DFT results

- Sr2RhAuC [P4/mmm]: r²SCAN states at the Fermi level per eV per atom of its element (Sr 4d) 0.31, states at the Fermi level per eV per atom of its element (Rh 4d) 0.30, states at the Fermi level per eV per atom of its element (Au 5d) 0.023, states at the Fermi level per eV per atom of its element (C 2p) 0.29
- Sc2NbFe9 [R-3m]: r²SCAN states at the Fermi level per eV per atom of its element (Sc 3d) 0.35, states at the Fermi level per eV per atom of its element (Nb 4d) 0.67, states at the Fermi level per eV per atom of its element (Fe 3d) 0.40
- CaScCu2Si2 [P-3m1]: r²SCAN states at the Fermi level per eV per atom of its element (Ca 3d) 0.39, states at the Fermi level per eV per atom of its element (Sc 3d) 0.46, states at the Fermi level per eV per atom of its element (Cu 3d) 0.19, states at the Fermi level per eV per atom of its element (Si 3p) 0.63
- Sr4Sn2Bi5 [P2/m]: r2SCAN+rVV10 states at the Fermi level per eV per atom of its element (Sr 4d) 0.24, states at the Fermi level per eV per atom of its element (Sn 5s) 0.054, states at the Fermi level per eV per atom of its element (Sn 5p) 0.36, states at the Fermi level per eV per atom of its element (Bi 6s) 0.034, states at the Fermi level per eV per atom of its element (Bi 6p) 0.49
- SrZrRh [P4/nmm]: r²SCAN states at the Fermi level per eV per atom of its element (Sr 4d) 0.72, states at the Fermi level per eV per atom of its element (Zr 4d) 1.49, states at the Fermi level per eV per atom of its element (Rh 4d) 0.37
- Y3CSb [Cmmm]: r²SCAN states at the Fermi level per eV per atom of its element (Y 4d) 0.66, states at the Fermi level per eV per atom of its element (C 2p) 0.076, states at the Fermi level per eV per atom of its element (Sb 5s) 0.011, states at the Fermi level per eV per atom of its element (Sb 5p) 0.083
- Rh [P6_3/mmc]: r²SCAN states at the Fermi level per eV per atom of its element (Rh 4d) 1.28
- Ti4Fe2Si5 [Ibam]: r²SCAN states at the Fermi level per eV per atom of its element (Ti 3d) 0.75, states at the Fermi level per eV per atom of its element (Fe 3d) 0.60, states at the Fermi level per eV per atom of its element (Si 3p) 0.12
- Tl5I6 [C2/m]: r2SCAN+rVV10 states at the Fermi level per eV per atom of its element (Tl 6s) 0.35, states at the Fermi level per eV per atom of its element (Tl 6p) 0.044, states at the Fermi level per eV per atom of its element (I 5p) 0.60
- TaV5C4 [C2/m]: r²SCAN states at the Fermi level per eV per atom of its element (Ta 5d) 0.25, states at the Fermi level per eV per atom of its element (V 3d) 0.90, states at the Fermi level per eV per atom of its element (C 2p) 0.062
- Ba12IrPd6 [R-3]: r²SCAN states at the Fermi level per eV per atom of its element (Ba 5d) 0.74, states at the Fermi level per eV per atom of its element (Ir 5d) 0.17, states at the Fermi level per eV per atom of its element (Pd 4d) 0.061
- BaRu2P2 [I4/mmm]: r²SCAN states at the Fermi level per eV per atom of its element (Ba 5d) 0.16, states at the Fermi level per eV per atom of its element (Ru 4d) 0.44, states at the Fermi level per eV per atom of its element (P 3p) 0.20
- LaAu5Si2 [Immm]: r²SCAN states at the Fermi level per eV per atom of its element (La 5d) 0.58, states at the Fermi level per eV per atom of its element (La 4f) 0.091, states at the Fermi level per eV per atom of its element (Au 5d) 0.091, states at the Fermi level per eV per atom of its element (Si 3p) 0.35
- ZrPt2Zn [Pmmn]: r²SCAN states at the Fermi level per eV per atom of its element (Zr 4d) 0.59, states at the Fermi level per eV per atom of its element (Pt 5d) 0.16, states at the Fermi level per eV per atom of its element (Zn 3d) 0.009
- TlAc3O3 [C2/m]: r2SCAN+rVV10 states at the Fermi level per eV per atom of its element (Tl 6s) 0.014, states at the Fermi level per eV per atom of its element (Tl 6p) 0.68, states at the Fermi level per eV per atom of its element (Ac 6d) 0.17, states at the Fermi level per eV per atom of its element (Ac 5f) 0.048, states at the Fermi level per eV per atom of its element (O 2p) 0.039
- TaVPd [P4/nmm]: r²SCAN states at the Fermi level per eV per atom of its element (Ta 5d) 0.79, states at the Fermi level per eV per atom of its element (V 3d) 1.13, states at the Fermi level per eV per atom of its element (Pd 4d) 0.22
- Ta2MnFe5B2 [P4/mbm]: r²SCAN states at the Fermi level per eV per atom of its element (Ta 5d) 0.34, states at the Fermi level per eV per atom of its element (Mn 3d) 0.58, states at the Fermi level per eV per atom of its element (Fe 3d) 0.81, states at the Fermi level per eV per atom of its element (B 2p) 0.11
- Y6PdTe2 [Pnma]: r2SCAN+rVV10 states at the Fermi level per eV per atom of its element (Y 4d) 0.78, states at the Fermi level per eV per atom of its element (Pd 4d) 0.14, states at the Fermi level per eV per atom of its element (Te 5s) 0.011, states at the Fermi level per eV per atom of its element (Te 5p) 0.055
- CaPtZn [Pnma]: r²SCAN states at the Fermi level per eV per atom of its element (Ca 3d) 0.26, states at the Fermi level per eV per atom of its element (Pt 5d) 0.14, states at the Fermi level per eV per atom of its element (Zn 3d) 0.006
- Fe5Co6Ir [Cmmm]: r²SCAN states at the Fermi level per eV per atom of its element (Fe 3d) 0.45, states at the Fermi level per eV per atom of its element (Co 3d) 0.37, states at the Fermi level per eV per atom of its element (Ir 5d) 0.96
- La2Pt4GaSn3 [P-4m2]: r²SCAN states at the Fermi level per eV per atom of its element (La 5d) 0.78, states at the Fermi level per eV per atom of its element (La 4f) 0.086, states at the Fermi level per eV per atom of its element (Pt 5d) 0.29, states at the Fermi level per eV per atom of its element (Ga 4s) 0.034, states at the Fermi level per eV per atom of its element (Ga 4p) 0.46, states at the Fermi level per eV per atom of its element (Sn 5s) 0.028
- LaMn6Ge6 [Amm2]: r²SCAN states at the Fermi level per eV per atom of its element (La 5d) 0.49, states at the Fermi level per eV per atom of its element (La 4f) 0.061, states at the Fermi level per eV per atom of its element (Mn 3d) 0.43, states at the Fermi level per eV per atom of its element (Ge 4s) 0.028, states at the Fermi level per eV per atom of its element (Ge 4p) 0.16
- La2AgZn [Fm-3m]: r²SCAN states at the Fermi level per eV per atom of its element (La 5d) 1.62, states at the Fermi level per eV per atom of its element (La 4f) 0.12, states at the Fermi level per eV per atom of its element (Ag 4d) 0.15, states at the Fermi level per eV per atom of its element (Zn 3d) 0.019
- WCrRuPt [Pmmm]: r²SCAN states at the Fermi level per eV per atom of its element (W 5d) 0.42, states at the Fermi level per eV per atom of its element (Cr 3d) 0.65, states at the Fermi level per eV per atom of its element (Ru 4d) 0.43, states at the Fermi level per eV per atom of its element (Pt 5d) 0.17